Simulation summary

| compound | space group | case | functional | b* value | chroma in the L*a*b* color space | solar-weighted absorptance of a planar surface [%] | light transmittance τv of a layer of thickness 10 nm under daylight illumination [%] | energy width of the hyperbolic regime [eV] | 633 nm reflectivity contrast between light polarizations [points] |
|---|---|---|---|---|---|---|---|---|---|
| TaTe5 | Cmcm, No. 63 | wavelength: 633, thickness: 10 | r²SCAN | 0.0 | 1 | 51 | 36 | 0.14 | 21 |